Calculated properties

* Ti<sub>2</sub>O<sub>6</sub>Te (P2<sub>1</sub>): r²SCAN+D4 total spin moment per formula unit 0.00 μB
* Al<sub>2</sub>Cu<sub>3</sub>Ti (P4/mmm): MS1 (remark: another spin order may be lower) magnetic moment per formula unit 0.86 μB
* KTiO<sub>4</sub>B (P3c1): r2SCAN magnetic moment 0.00 μB per formula unit
* ZrCa<sub>6</sub>O<sub>8</sub> (Fm-3m): r2SCAN magnetic moment per formula unit 0.00 μB
* BaSrRu2O6 (Imm2): r2SCAN (remark: another spin order may be lower) total magnetic moment 4.00 μB/formula unit
* Ni<sub>5</sub>LaP<sub>3</sub> (Cmcm): r2SCAN net magnetic moment 0.00 μB per formula unit
* Cu<sub>3</sub>Ca<sub>2</sub>Li<sub>2</sub>As<sub>3</sub> (P6<sub>3</sub>/mmc): r²SCAN+rVV10 magnetic moment 0.00 μB per formula unit
* RbCuPuTe3 (Cmcm): r²SCAN+rVV10 net magnetic moment 0.00 μB/formula unit
* NbVO<sub>4</sub> (I-4m2): PBEsol (remark: another spin order may be lower) magnetic moment per formula unit 1.82 μB
* Ni<sub>4</sub>CoMo (C2/m): r2SCAN magnetic moment per formula unit 3.22 μB
* Co<sub>2</sub>AlNb (Amm2): PBEsol net moment per formula unit 0.23 μB
* MoAgRb<sub>2</sub>F<sub>6</sub> (Fm-3m): r²SCAN+U (remark: the magnetic order is undecided) magnetic moment per formula unit 3.0 μB
* IrRhCa<sub>2</sub>O<sub>6</sub> (C2/m): r2SCAN magnetic moment 0.00 μB per formula unit
* PdPtHf15Ti7O48 (No. 35): r²SCANh total magnetic moment 0.00 μB/formula unit
* RbCuTeS3 (Pbca): r²SCAN+rVV10 net magnetic moment per formula unit 0.00 μB
* MoO<sub>3</sub>H<sub>3</sub> (R3c): r²SCAN+U+rVV10 magnetic moment 0.00 μB per formula unit
* NbTiC<sub>2</sub> (I4<sub>1</sub>/amd): r2SCAN magnetic moment per formula unit 0.00 μB
* AgRbTe (Pmma): HSE06+D3 net magnetic moment 0.00 μB per formula unit
* CsHgBrCl2 (P4/mmm): r2SCAN magnetic moment 0.00 μB per formula unit
* RbAgZrSeS2 (Cmcm): r²SCAN+rVV10 net magnetic moment per formula unit 0.00 μB
* Ga<sub>2</sub>Co<sub>3</sub>Mn<sub>3</sub> (R3m): r2SCAN magnetic moment 6.15 μB per formula unit
* AlIr<sub>2</sub>B<sub>2</sub> (I4/mmm): PBE total magnetic moment 0.00 μB/formula unit
* CuCo<sub>5</sub>Ag<sub>2</sub> (Cmmm): HSE06 (remark: another spin order may be lower) magnetic moment 9.78 μB/formula unit
* AlIn<sub>2</sub>Be<sub>2</sub>Hg<sub>2</sub>Cu<sub>3</sub>Te<sub>10</sub> (C2): HSE06 magnetic moment 0.00 μB/formula unit
* HfFe4Pd (F-43m): TM net moment 8.62 μB per formula unit
* VReBr6 (P31m): r²SCAN+U+rVV10 net magnetic moment 0.00 μB per formula unit
* AlCu<sub>2</sub>Mn Heusler alloy: PBEsol total magnetic moment 3.42 μB/formula unit
* MoLa<sub>2</sub>N<sub>3</sub> (P2<sub>1</sub>/m): r2SCAN magnetic moment 0.00 μB per formula unit
* GaMnBa<sub>3</sub>O<sub>6</sub> (R-3c): PBE+U (remark: another spin order may be lower) total magnetic moment 4.00 μB per formula unit
* MoV<sub>2</sub>Te<sub>5</sub>Se (Cm): r²SCAN+rVV10 magnetic moment 0.00 μB/formula unit
* Zn<sub>5</sub>Ag<sub>2</sub>Mn<sub>3</sub> (P4/mmm): LDA (remark: another spin order may be lower) net moment 8.14 μB per formula unit
* FeLa<sub>2</sub>N<sub>3</sub> (C2/c): r2SCAN total magnetic moment per formula unit 0.00 μB